DFT results

[DFT (r2SCAN)] amorphous SiO2/largely crystalline HfO2 with an oxide layer of 50% Sc and 50% Tc (remark: a learned potential made the glass): threshold voltage shift = -0.241 V, added stack thickness Δt = 4.041 Å
[DFT (r2SCAN)] amorphous SiO2/largely crystalline HfO2 with an oxide layer of 50% Bi and 50% Zr (remark: a learned potential made the glass): threshold voltage shift = -0.333 V, added stack thickness Δt = 2.877 Å, relative energy per cation (crystalline oxide = 0) = -0.021 eV
[DFT (r2SCAN)] amorphous SiO2/HfO2 with a mixed-oxide dipole layer (75% Zr, 25% Te) (remark: a learned potential made the glass): threshold voltage shift = -0.369 V, added stack thickness Δt = 2.91 Å, relative energy per cation (crystalline oxide = 0) = 0.220 eV